Computed values

hafnium vanadium lead sulfide (HfVPb3S10) (P3m1, trigonal) | PBEsol+DMFT | electronic heat capacity coefficient γ: 83.88 mJ/(mol K²)
beta-Cr2N (P-31m, trigonal), at 12 GPa | PBEsol+DMFT | electronic heat capacity coefficient γ: 11.592 mJ/(mol K²)
lithium cobalt phosphide (LiCo2P2) (I4/mmm, tetragonal), on the lattice of MgCo2P2 | PBEsol+DMFT | electronic heat capacity coefficient γ: 9.415 mJ/(mol K²)
ZrVSe4 (P21) | PBEsol+DMFT | electronic heat capacity coefficient γ: 40.668 mJ/(mol K²)
Mg2ScNi9 (R-3m), +1% biaxial strain in the (0001) plane | PBEsol+DMFT | electronic heat capacity coefficient γ: 63.54 mJ/(mol K²)
Ti3CuRh2 (P4/mmm) | PBEsol+DMFT | electronic heat capacity coefficient γ: 19.950 mJ/(mol K²)
Zr4VB3N2 (R-3m, rhombohedral) | PBEsol+DMFT | electronic heat capacity coefficient γ: 5.98 mJ/(mol K²)
TiAu4Zn3 intermetallic (Cmmm, orthorhombic) | PBEsol+DMFT | electronic heat capacity coefficient γ: 10.280 mJ/(mol K²)